[r2SCAN with HSE06 band edges] AgZnPO4 [P2_1, No. 4], N-on-O substitution (N_O), 2a site (0.23, 0.17, 0.68), in equilibrium with the host's decomposition products (remark: further charges may be stable): E_form (E_F at midgap) = 4.14 eV
[r2SCAN+rVV10 with HSE06 band edges] BiInS3 [P2_1/m, No. 11], Co-on-In substitution (Co_In), Δμ at the growth limit of lowest defect ΔH_f: E_form (E_F at midgap) = 1.00 eV